DFT results

KTl2BiI6 [R3] was studied in r2SCAN+rVV10, where its occupation n_3p per K atom equals 6.0, its centre of gravity of the occupied K 3p states with respect to the top of the valence band equals -13.03 eV, its occupation n_6s per Tl atom equals 2.0, its centre of gravity of the occupied Tl 6s states with respect to the top of the valence band equals -3.79 eV, its occupation n_6p per Tl atom equals 0.9 and its occupation n_6s per Bi atom equals 2.0. Within r2SCAN+U, GdAg2FeO4 [P-3m1] is found to have an occupation n_4d per Ag atom of 9.7, a centre of gravity of the occupied Ag 4d states with respect to the top of the valence band of -2.87 eV, an occupation n_5d per Gd atom of 1.3, a centre of gravity of the occupied Gd 5d states with respect to the top of the valence band of -3.25 eV, an occupation n_4f per Gd atom of 7.1 and a centre of gravity of the occupied Gd 4f states with respect to the top of the valence band of -2.42 eV. the iron palladium telluride Fe₂Pd₉Te [P4/mmm] was studied in r²SCAN, where its occupation n_3d per Fe atom equals 6.3, its E_F-referenced center of mass of the occupied Fe 3d partial DOS equals -4.17 eV, its occupation n_4d per Pd atom equals 9.3, its E_F-referenced center of mass of the occupied Pd 4d partial DOS equals -2.87 eV, its occupation n_5s per Te atom equals 1.8 and its E_F-referenced center of mass of the occupied Te 5s partial DOS equals -12.36 eV. Within r²SCAN, the Ba-Au-In compound BaAu₂In [R3̄m] is found to have an occupation n_5p per Ba atom of 6.0, an E_F-referenced center of mass of the occupied Ba 5p partial DOS of -14.02 eV, an occupation n_5d per Au atom of 9.7, an E_F-referenced center of mass of the occupied Au 5d partial DOS of -4.64 eV, an occupation n_5s per In atom of 1.5 and an E_F-referenced center of mass of the occupied In 5s partial DOS of -5.78 eV. the neodymium ruthenium boride NdRu₂B₂ [Fddd] was studied in r²SCAN, where its occupation n_5d per Nd atom equals 1.9, its E_F-referenced center of mass of the occupied Nd 5d partial DOS equals -2.56 eV, its occupation n_4d per Ru atom equals 7.2, its E_F-referenced center of mass of the occupied Ru 4d partial DOS equals -2.59 eV, its occupation n_2p per B atom equals 2.3 and its E_F-referenced center of mass of the occupied B 2p partial DOS equals -3.17 eV. AgBi2TeO8 [C2/m] was studied in r²SCAN, where its occupation n_4d per Ag atom equals 9.2, its E_F-referenced center of mass of the occupied Ag 4d partial DOS equals -4.04 eV, its occupation n_6s per Bi atom equals 1.6, its E_F-referenced center of mass of the occupied Bi 6s partial DOS equals -8.80 eV, its occupation n_6p per Bi atom equals 1.2 and its E_F-referenced center of mass of the occupied Bi 6p partial DOS equals -5.02 eV. Within r2SCAN+U, the chromium tin oxide CrSn₂O₅ [P1̄] is found to have an occupation n_2p per O atom of 5.0 and an E_F-referenced center of mass of the occupied O 2p partial DOS of -5.58 eV. Mn₃Fe₃Te₂O₁₆ [P1] was studied in r2SCAN+U, where its occupation n_3d per Mn atom equals 4.8, its centre of gravity of the occupied Mn 3d states with respect to the top of the valence band equals -4.22 eV, its occupation n_3d per Fe atom equals 5.6, its centre of gravity of the occupied Fe 3d states with respect to the top of the valence band equals -6.16 eV, its occupation n_5s per Te atom equals 0.7 and its centre of gravity of the occupied Te 5s states with respect to the top of the valence band equals -10.64 eV. the barium manganese selenide BaMnSe₃ [P6₃/mmc] was studied in r2SCAN+rVV10, where its occupation n_5p per Ba atom equals 6.0, its E_F-referenced center of mass of the occupied Ba 5p partial DOS equals -13.34 eV, its occupation n_3d per Mn atom equals 5.3, its E_F-referenced center of mass of the occupied Mn 3d partial DOS equals -3.59 eV, its occupation n_4p per Se atom equals 4.8 and its E_F-referenced center of mass of the occupied Se 4p partial DOS equals -2.76 eV. K2Ni2CrSe4 [C2/m] was studied in r²SCAN, where its occupation n_4p per Se atom equals 4.9 and its E_F-referenced center of mass of the occupied Se 4p partial DOS equals -3.28 eV. the Zr-Ir-Pt-Al compound Zr₃IrPt₂Al₃ [P6̄2m] was studied in r²SCAN, where its occupation n_3p per Al atom equals 2.3 and its E_F-referenced center of mass of the occupied Al 3p partial DOS equals -3.43 eV. Within r²SCAN, the Y-Pt-Sn compound Y₃Pt₂Sn₄ [C2/m] is found to have an occupation n_5p per Sn atom of 2.9 and an E_F-referenced center of mass of the occupied Sn 5p partial DOS of -3.01 eV. the V-Zn compound VZn₁₅ [P6̄m2] was studied in r²SCAN, where its occupation n_3d per V atom equals 4.4, its E_F-referenced center of mass of the occupied V 3d partial DOS equals -1.41 eV, its occupation n_3d per Zn atom equals 10 and its E_F-referenced center of mass of the occupied Zn 3d partial DOS equals -8.00 eV. Within r²SCAN, the bismuth vanadium oxide BiV₃O₉ [C222₁] is found to have an occupation n_6s per Bi atom of 1.8, a centre of gravity of the occupied Bi 6s states with respect to the top of the valence band of -7.54 eV, an occupation n_6p per Bi atom of 1.1, a centre of gravity of the occupied Bi 6p states with respect to the top of the valence band of -3.70 eV, an occupation n_3d per V atom of 2.9 and a centre of gravity of the occupied V 3d states with respect to the top of the valence band of -3.23 eV. the Ti-Nb compound Ti₅Nb [Cmmm] was studied in r²SCAN, where its occupation n_3d per Ti atom equals 2.9, its E_F-referenced center of mass of the occupied Ti 3d partial DOS equals -1.09 eV, its occupation n_4d per Nb atom equals 4.6 and its E_F-referenced center of mass of the occupied Nb 4d partial DOS equals -1.52 eV. Within r²SCAN, the sodium lithium bismuth oxide Na₃LiBi₂O₆ [C2/m] is found to have an occupation n_6s per Bi atom of 1.4, a centre of gravity of the occupied Bi 6s states with respect to the top of the valence band of -9.44 eV, an occupation n_6p per Bi atom of 1.3, a centre of gravity of the occupied Bi 6p states with respect to the top of the valence band of -4.99 eV, an occupation n_2p per O atom of 5.1 and a centre of gravity of the occupied O 2p states with respect to the top of the valence band of -3.28 eV. the lanthanum magnesium platinum phosphide LaMgPt₂P₂ [P3̄m1] was studied in r²SCAN, where its occupation n_3p per P atom equals 3.9 and its E_F-referenced center of mass of the occupied P 3p partial DOS equals -4.00 eV. the lithium magnesium tin sulfide Li₂MgSnS₄ [I4̄] was studied in r²SCAN, where its occupation n_5s per Sn atom equals 1.1, its centre of gravity of the occupied Sn 5s states with respect to the top of the valence band equals -7.59 eV, its occupation n_5p per Sn atom equals 2.0, its occupation n_3p per S atom equals 5.0 and its centre of gravity of the occupied S 3p states with respect to the top of the valence band equals -1.37 eV. the magnesium chromium tantalum oxide Mg₂CrTa₂O₈ [P1̄] was studied in r2SCAN+U, where its occupation n_3d per Cr atom equals 4.3, its centre of gravity of the occupied Cr 3d states with respect to the top of the valence band equals -1.84 eV, its occupation n_5d per Ta atom equals 2.4, its centre of gravity of the occupied Ta 5d states with respect to the top of the valence band equals -6.44 eV, its occupation n_2p per O atom equals 5.1 and its centre of gravity of the occupied O 2p states with respect to the top of the valence band equals -5.15 eV. Within r2SCAN+U, the zinc manganese oxide ZnMn₂O₄ [Fddd] is found to have an occupation n_3d per Zn atom of 9.9, a centre of gravity of the occupied Zn 3d states with respect to the top of the valence band of -5.29 eV, an occupation n_3d per Mn atom of 4.9, a centre of gravity of the occupied Mn 3d states with respect to the top of the valence band of -3.71 eV, an occupation n_2p per O atom of 5.2 and a centre of gravity of the occupied O 2p states with respect to the top of the valence band of -3.79 eV. HfTiNbAu [P4mm] was studied in r²SCAN, where its occupation n_5d per Hf atom equals 3.1, its E_F-referenced center of mass of the occupied Hf 5d partial DOS equals -2.00 eV, its occupation n_3d per Ti atom equals 2.8, its E_F-referenced center of mass of the occupied Ti 3d partial DOS equals -1.28 eV, its occupation n_4d per Nb atom equals 4.5 and its E_F-referenced center of mass of the occupied Nb 4d partial DOS equals -1.45 eV. Within r²SCAN, the V-Fe-Zn compound V₃Fe₄Zn [R3̄m] is found to have an occupation n_3d per V atom of 4.0, an E_F-referenced center of mass of the occupied V 3d partial DOS of -2.39 eV, an occupation n_3d per Fe atom of 6.7, an E_F-referenced center of mass of the occupied Fe 3d partial DOS of -2.97 eV, an occupation n_3d per Zn atom of 9.9 and an E_F-referenced center of mass of the occupied Zn 3d partial DOS of -7.43 eV. Within r²SCAN, the cerium yttrium bismuth oxide CeYBiO₂ [I4mm] is found to have an occupation n_6s per Bi atom of 1.7, an E_F-referenced center of mass of the occupied Bi 6s partial DOS of -10.62 eV, an occupation n_6p per Bi atom of 3.7, an E_F-referenced center of mass of the occupied Bi 6p partial DOS of -1.98 eV, an occupation n_2p per O atom of 4.8 and an E_F-referenced center of mass of the occupied O 2p partial DOS of -5.02 eV. the Y-Sc compound Y₃Sc₄ [C2/m] was studied in r²SCAN, where its occupation n_4d per Y atom equals 2.3, its E_F-referenced center of mass of the occupied Y 4d partial DOS equals -1.00 eV, its occupation n_3d per Sc atom equals 1.7 and its E_F-referenced center of mass of the occupied Sc 3d partial DOS equals -0.83 eV. Na₃TaSeS₃ [R3m] was studied in r2SCAN+rVV10, where its occupation n_5d per Ta atom equals 3.7, its occupation n_4p per Se atom equals 4.8, its centre of gravity of the occupied Se 4p states with respect to the top of the valence band equals -0.80 eV, its occupation n_3p per S atom equals 4.8 and its centre of gravity of the occupied S 3p states with respect to the top of the valence band equals -1.30 eV. Within r²SCAN, NiRuAs6 [C2/m] is found to have an occupation n_4p per As atom of 3.3 and an E_F-referenced center of mass of the occupied As 4p partial DOS of -3.62 eV. Within r²SCAN, the Sc-Co-Ru-Al compound ScCoRuAl [F4̄3m] is found to have an occupation n_3p per Al atom of 2.3 and an E_F-referenced center of mass of the occupied Al 3p partial DOS of -2.94 eV. the La-Pt-Zn compound La₅PtZn₂ [Pbam] was studied in r²SCAN, where its occupation n_5d per La atom equals 2.4, its E_F-referenced center of mass of the occupied La 5d partial DOS equals -1.57 eV, its occupation n_4f per La atom equals 0.2, its E_F-referenced center of mass of the occupied La 4f partial DOS equals -1.38 eV, its occupation n_5d per Pt atom equals 8.8 and its E_F-referenced center of mass of the occupied Pt 5d partial DOS equals -3.69 eV. the Hf-Zr-Mn compound Hf₆Zr₂Mn [P6̄2m] was studied in r²SCAN, where its occupation n_5d per Hf atom equals 3.0, its E_F-referenced center of mass of the occupied Hf 5d partial DOS equals -1.66 eV, its occupation n_4d per Zr atom equals 3.2, its E_F-referenced center of mass of the occupied Zr 4d partial DOS equals -1.57 eV, its occupation n_3d per Mn atom equals 5.5 and its E_F-referenced center of mass of the occupied Mn 3d partial DOS equals -2.89 eV. Within r²SCAN, the Fe-Rh compound FeRh₅ [C2/m] is found to have an occupation n_3d per Fe atom of 6.4, an E_F-referenced center of mass of the occupied Fe 3d partial DOS of -3.66 eV, an occupation n_4d per Rh atom of 8.2 and an E_F-referenced center of mass of the occupied Rh 4d partial DOS of -3.00 eV. Within r²SCAN, the Rh-In-Sn compound RhInSn [I4/mmm] is found to have an occupation n_4d per Rh atom of 8.5, an E_F-referenced center of mass of the occupied Rh 4d partial DOS of -2.57 eV, an occupation n_5s per In atom of 1.1, an E_F-referenced center of mass of the occupied In 5s partial DOS of -6.16 eV, an occupation n_5p per In atom of 2.0 and an E_F-referenced center of mass of the occupied In 5p partial DOS of -3.57 eV. CsPt(SO4)2 [P-1] was studied in r²SCAN, where its occupation n_5p per Cs atom equals 6.0, its centre of gravity of the occupied Cs 5p states with respect to the top of the valence band equals -5.76 eV, its occupation n_5d per Pt atom equals 8.0, its centre of gravity of the occupied Pt 5d states with respect to the top of the valence band equals -2.00 eV, its occupation n_3p per S atom equals 1.3 and its centre of gravity of the occupied S 3p states with respect to the top of the valence band equals -6.59 eV.